DFT results

PBE predicts that HfCoNi2Si4 in Pm has a cell volume of 110.1 Å³, a number of atoms in the cell of 8 and a volume per atom of 13.77 Å³.
PBEsol predicts that orthorhombic FeHf2Zr in Cmc21, #36 has a unit-cell volume (Z = 4) of 300.9 Å³.
SevenNet-l3i5 (machine-learned potential) gives Mg3BeCd2Se6 in P1 a unit cell volume of 312.1 Å³ and a number of atoms in the cell of 12.
PET-OMat-S (machine-learned potential) predicts that hexagonal CaCdSi in P63/mmc, #194 has a unit cell volume (6 atoms) of 140.7 Å³.
r2SCAN predicts that monoclinic Gd3Nb4O3 in Cm, #8 has a volume of the conventional unit cell of 2886 Å³, a number of atoms in the cell of 160 and a volume per atom of 18.04 Å³.
PET-OMat-S (machine-learned potential) predicts that tetragonal Ru2Y3Zn in P4/mmm, #123 has a unit cell volume of 125.7 Å³ and a number of formula units Z of 1.
PBEsol predicts that orthorhombic O8Ti3V in Cmmm, #65 has a cell volume of 244.5 Å³ and a number of formula units Z of 2.
r2SCAN gives tetragonal MoNi2Rh in I-4m2, #119 a cell volume V of 99.68 Å³ and a number of atoms in the cell of 8.
r2SCAN predicts that monoclinic Cu2SiTe4Zn in Pc, #7 has a cell volume of 425.3 Å³ and a number of formula units Z of 2.
LAK gives cubic H2Lu a unit cell volume (12 atoms) of 127.4 Å³.
AM05 predicts that Ta4N in Pm-3m has a unit cell volume (Z = 1) of 76.59 Å³ and a volume per atom of 15.32 Å³.
rSCAN gives cubic GeIr2Zn in Fm-3m, #225 a conventional cell volume of 221.5 Å³ and a number of atoms in the cell of 16.